Task: estimate the DFT-r2SCAN result for Er₂Ni₃Si₅ (Ibam, no. 72).
Answer: ε1 at 633 nm 3.8 and ε″(633 nm) 17

Q: What does DFT-r2SCAN give for Na₃Tl(PO₄)₂ (C2/m, no. 12)?
A: The EFG tensor eigenvalue Vzz for Tl is -10.1 ×10²¹ V/m², the electric field gradient asymmetry η at the thallium nucleus is 0.58, the EFG tensor eigenvalue Vzz for P is -2.14 ×10²¹ V/m² and the electric field gradient asymmetry η at the phosphorus nucleus is 0.32.

Task: estimate the r²SCAN+U result for Sr3NiOs2O9 (P-3m1).
Answer: NN Os–O separation 1.91 Å, NN Ni–O separation 2.03 Å and NN Sr–O separation 2.72 Å

Q: What does DFT-r2SCAN give for Sm₂SiO₄Se (Pbcm, no. 57)?
A: The frequency-pressure slope of the highest phonon mode is 5.5 cm-1/GPa, the mode Grüneisen parameter of the highest-frequency phonon is 0.65, the smallest Gruneisen parameter of phonon modes at 50 cm-1 and above is -0.9 and the elastic bulk modulus is 115 GPa.

Q: What does DFT-r2SCAN give for LaCeVN₄ (Cmcm, no. 63)?
A: The cerium 4f occupation number per atom is 1.0, the cerium 4f band centre (filled states only, Fermi level at zero) is -1.27 eV, the vanadium 3d occupation number per atom is 3.1, the vanadium 3d band centre (filled states only, Fermi level at zero) is -3.79 eV, the nitrogen 2p occupation number per atom is 3.9 and the nitrogen 2p band centre (filled states only, Fermi level at zero) is -2.69 eV.

Q: What does DFT-r2SCAN give for a Hg substitutional on Zn (HgZn) (next to 12 Zn) in TaZn₇ (Fm3̄m, no. 225) (1-in-28 replacement)?
A: The a is 7.832 Å, the mean dopant–neighbour distance over the 12 closest atoms is 2.830 Å and the change in average atomic volume is 1.513 %.

Q: What does r²SCAN+rVV10 give for a neutral As vacancy defect (VAs) in chalcopyrite ZnSnAs₂ (I4̄2d, no. 122) (As-rich growth conditions)?
A: The defect formation enthalpy ΔHf is 2.04 eV.

Task: estimate the r²SCAN+rVV10 result for Bi₂SeS₂ (1 0 0) (Pnma, no. 62).
Answer: surface energy per unit area 0.29 J/m2

Q: What does r²SCAN+U shifted to the HSE06 gap give for K2VBr2F4 (Fmmm)?
A: The RI at 589 nm (along a) is 1.88, the n (E ∥ b, λ = 589 nm) is 1.60 and the refractive index for 589 nm light polarised parallel to the c-axis is 1.60.

Task: estimate the DFT-r2SCAN result for Fe₅IrPt₄ (Pmmm, no. 47).
Answer: total DOS at the Fermi energy calculated with SOC 0.41 per eV per atom and cohesive energy per atom with spin-orbit coupling (SOC) 5.29 eV/atom

Q: What does DFT-r2SCAN give for Nd(BF4)3 (P63/m)?
A: The conduction-band effective mass is 4.40 m_0.

Q: What does DFT-r2SCAN give for NaLiHSiB3O8 (P21/c)?
A: The pressure coefficient of the band gap dE_g/dP is 100 meV/GPa, the calculated band-gap deformation potential dE_g/d ln V is -5.70 eV, the calculated aV (lowest direct gap) is -5.70 eV and the bulk modulus under hydrostatic loading is 56.9 GPa.